| Compound | Space group | Functional | Result |
|---|---|---|---|
| orthorhombic GeO2 | Pnma, #62 | r2SCAN meta-GGA | cell volume 145.2 Å³; number of atoms in the cell 12 |
| monoclinic Sc(SCN)S | P21/m, #11 | r2SCAN+rVV10 | unit cell volume (Z = 2) 221.8 Å³ |
| monoclinic ScHfTi2O4 | P2/m, #10 | r2SCAN meta-GGA | unit-cell volume (Z = 1) 84.01 Å³ |
| tetragonal LaCoGeN | P4/nmm, #129 | r2SCAN meta-GGA | unit cell volume (8 atoms) 126.8 Å³ |
| rhombohedral Cd3Be2Te5 | R3m, #160 | r2SCAN meta-GGA | unit cell volume (hexagonal axes) 902.7 Å³; number of atoms in the cell 30 |
| Ni2Rh3Ir | P4/mmm | r2SCAN meta-GGA | volume of the unit cell (6 atoms) 77.64 Å³ |
| hexagonal InPaF6 | P-6, #174 | r2SCAN meta-GGA | unit cell volume 150.0 Å³; number of atoms in the cell 8 |
| trigonal Cd2OBr2 | P3m1, #156 | r2SCAN+rVV10 | volume of the conventional unit cell 115.3 Å³; number of atoms in the cell 5 |